DFT results

At the r2SCAN level, the yttrium aluminum nitride YAl7N8 (Cm) shows a cell volume V (Z = 2) of 360.3 Å³.

At the r2SCAN level, MoRhBaKO6 (F-43m) shows a unit cell volume (Z = 4) of 498.8 Å³.